CdCl6Cs2Pb (Fm-3m); PBEsol+D3; unit cell volume 1240 Å³; number of formula units Z 4; volume per atom 31.00 Å³
CaMgSeTe (R3m); revPBE+D3(BJ); cell volume (hexagonal axes) 301.8 Å³; number of atoms in the cell 12; volume per atom 25.15 Å³